DFT results

## K6PdPt(HSO3)2(SO3)2Cl4 (P1)
r2SCAN results
magnetic moment: 0.00 μB/formula unit